Calculated properties

rhombohedral KZn2(BO3)Cl2 (R32) was studied in r²SCAN, where its magnetic moment equals 0.00 μB per formula unit.

tetragonal CaY3Mn4Si4 (P4mm) was studied in r²SCAN, where its magnetic moment equals 0.00 μB per formula unit.

Within r²SCAN, tetragonal Sr2TcO4 (I4/mmm) is found to have a magnetic moment of 0.00 μB per formula unit.

VMo3Ni2B4 (Pmm2) was studied in r²SCAN, where its magnetic moment equals 0.00 μB per formula unit.

Within r2SCAN+rVV10, tetragonal LaSbSe (P4/nmm) is found to have a magnetic moment of 0.00 μB per formula unit.

Within r²SCAN, tetragonal LiAgIn2S4 (I-4) is found to have a magnetic moment of 0.00 μB per formula unit.

Within rMS-RPBEl, monoclinic Ir4Mn (C2/m) is found to have a magnetic moment of 0.00 μB per formula unit.

Within r²SCAN, orthorhombic La3GaTe2 (Fddd) is found to have a magnetic moment of 0.00 μB per formula unit.

tetragonal Sc2Ni2In (P4/mbm) was studied in r2SCAN+rVV10, where its magnetic moment equals 0.00 μB per formula unit.

monoclinic Cu4Mn5F18 (C2) was studied in r²SCAN, where its magnetic moment equals 21.00 μB per formula unit.

Within r²SCAN, monoclinic Li4TiOsO6 (C2) is found to have a magnetic moment of 0.00 μB per formula unit.

Cd2P3Cl (C2/c) was studied in r²SCAN, where its magnetic moment equals 0.00 μB per formula unit.

Within HSE06+SOC, Li3NpO4 (Fmmm) (remark: another spin order may be lower) is found to have a magnetic moment of 1.66 μB per formula unit.

C12N8S2 (Cmcm) was studied in r2SCAN+D4, where its magnetic moment equals 0.00 μB per formula unit.

triclinic Li2C2O4·6H2O (P-1) was studied in r2SCAN+rVV10, where its magnetic moment equals 0.00 μB per formula unit.

hexagonal Mn2AsSb (P-6m2) was studied in v2-sregTM, where its magnetic moment equals 6.95 μB per formula unit.

Within PBEsol, monoclinic HfCr2TiN2 (Pm) (remark: another spin order may be lower) is found to have a magnetic moment of 0.95 μB per formula unit.

trigonal Mg3Ga4Se4S5 (P-3m1) was studied in r2SCAN+rVV10, where its magnetic moment equals 0.00 μB per formula unit.

Within r²SCAN, Al3As2P (Cmc21) is found to have a magnetic moment of 0.00 μB per formula unit.

trigonal NiZr2Te4 (P-3m1) was studied in r²SCAN, where its magnetic moment equals 0.00 μB per formula unit.

Rb4Ni3F10 (I4/mmm) was studied in r2SCAN+U, where its magnetic moment equals 0.00 μB per formula unit.

Within r²SCAN, tetragonal YNbRu4Sn2 (P4/mmm) is found to have a magnetic moment of 0.00 μB per formula unit.

B2 RuGa was studied in PBE, where its magnetic moment equals 0.00 μB per formula unit.

Within r²SCAN, orthorhombic TlV2S4 (Imm2) is found to have a magnetic moment of 0.00 μB per formula unit.